DFT (PBEsol) run on Nb₃GaC₂ (space group P6₃/mmc) finished: volume of the conventional unit cell (Z = 2) = 157.0 Å³
DFT (r2SCAN) run on FrK₂H₃ (space group P3̄m1) finished: cell volume (Z = 1) = 157.4 Å³
DFT (r2SCAN) run on Sc₄BBr₃Cl₂ (space group C2/m) finished: unit cell volume = 454.0 Å³, number of formula units Z = 2
DFT (PBEsol) run on silver(I) phosphide (Ag₃P) (space group Pmmn) finished: cell volume = 130.2 Å³, number of atoms in the cell = 8
hybrid DFT (HSE06) run on Cr₃WCu₄Al₄ (space group I4mm) finished: cell volume = 309.2 Å³, number of formula units Z = 2
r2SCAN+SOC run on AuAl (space group P4/nmm) finished: cell volume (4 atoms) = 66.46 Å³
DFT (r2SCAN) run on CoRh₆Pd (space group C2/m) finished: unit cell volume (16 atoms) = 217.8 Å³, volume per atom = 13.61 Å³
DFT (r2SCAN) run on V₁₅Rh (space group Pm3̄m) finished: cell volume (16 atoms) = 212.2 Å³, volume per atom = 13.26 Å³
DFT (LDA) run on Ti3Mo3Ge2Si (space group P-62m) finished: unit cell volume (9 atoms) = 133.4 Å³
r2SCAN+rVV10 run on LaCuTe₂ (space group P2₁/c) finished: volume of the unit cell (Z = 4) = 443.8 Å³
DFT (r2SCAN) run on MnOsSb (space group F-43m) finished: conventional cell volume (Z = 4) = 226.6 Å³
hybrid DFT (HSE06) run on ZrMoN (space group P4/nmm) finished: unit cell volume = 79.52 Å³, number of atoms in the cell = 6, volume per atom = 13.25 Å³
DFT (PBE) run on MgZnSi₂O₆ (space group R3) finished: volume of the conventional unit cell (hexagonal axes) = 277.4 Å³, number of formula units Z = 3
DFT (PBEsol) run on MnPdP (space group P4/nmm) finished: volume of the unit cell (6 atoms) = 76.91 Å³, volume per atom = 12.82 Å³
revPBE+D3 run on GdRh₂Si₂ (space group I4/mmm) finished: conventional cell volume = 158.3 Å³, number of atoms in the cell = 10
r2SCAN+rVV10 run on Sr₄SeSBr₄ (space group C2/m) finished: unit cell volume (20 atoms) = 663.9 Å³
SevenNet-0 (machine-learned potential) run on Si₃Sb₄ (space group P6₃) finished: volume of the conventional unit cell = 457.0 Å³, number of atoms in the cell = 14
DFT (PBEsol) run on Fe₃Cu₄ (space group R3) finished: unit cell volume (hexagonal axes, Z = 3) = 235.3 Å³
DFT (r2SCAN) run on ordered Ge₀.₆₂₅Si₀.₃₇₅ (space group Pm) finished: cell volume (8 atoms) = 173.2 Å³, volume per atom = 21.65 Å³
PET-OMat-S (machine-learned potential) run on Be2Au (space group Fd-3m) finished: cell volume (Z = 8) = 265.9 Å³
r2SCAN+rVV10 run on Cs2LiMnS4 (space group Fddd) finished: unit cell volume (64 atoms) = 1855 Å³
r2SCAN+U run on Sr₄MnFe₃O₁₂ (space group Im3̄m) finished: unit-cell volume (Z = 2) = 454.4 Å³, volume per atom = 11.36 Å³
r2SCAN+rVV10 run on Sr2LaGaSe5 (space group Cmc21) finished: cell volume (Z = 4) = 1007 Å³
DFT (r2SCAN) run on Y₂SeS₂ (space group P3̄m1) finished: unit cell volume = 123.0 Å³, number of atoms in the cell = 5
DFT (r2SCAN) run on CsLuHf2O6 (space group R-3) finished: cell volume V (hexagonal axes) = 599.4 Å³, number of formula units Z = 3, volume per atom = 19.98 Å³
DFT (r2SCAN) run on LiCaN (space group Pnma) finished: volume of the conventional unit cell = 169.7 Å³, number of atoms in the cell = 12, volume per atom = 14.14 Å³
DFT (r2SCAN) run on CuGaSi₂As₄ (space group I4̄2m) finished: unit cell volume (Z = 2) = 336.8 Å³, volume per atom = 21.05 Å³
r2SCAN+U run on Al2VO4(PO4) (space group P3121) finished: cell volume V (72 atoms) = 1018 Å³
AM05 run on RbB₃S₅ (space group P1) finished: unit cell volume (9 atoms) = 197.4 Å³
BEEF-vdW run on Zr₅Sn₃ (space group P6₃/mcm) finished: cell volume V (16 atoms) = 367.8 Å³
DFT (r2SCAN) run on In₂MnZr₂Se₆ (space group C2/m) finished: volume of the unit cell (Z = 2) = 593.4 Å³
DFT (r2SCAN) run on ZrSn3S5Se3 (space group R3m) finished: cell volume V (hexagonal axes, Z = 3) = 904.6 Å³